- monoclinic Sn3PbS3Se [#8]: DFT-HSE06 formation energy -0.41 eV/atom
- cubic AcH2 (111)/rock-salt MgO (100) interface: r2SCAN+rVV10 shortest distance across 2.12 Å, interface dipole 0.407 eV